Compound & Space group & Functional & Remark & Total magnetic moment per formula unit [μB] \\
\hline
CoMgEr4 & F-43m, cubic & r2SCAN meta-GGA & 4f moments left out & 0.00 \\
Pt12FeHf3 & P4/mmm, tetragonal & r2SCAN meta-GGA & - & 0.00 \\
CuNb2O6 & P-1 & HSE06 hybrid DFT & not the ground state & 1.00 \\
ZrBi2CaO6 & P2_1/c, monoclinic & r2SCAN meta-GGA & - & 0.00 \\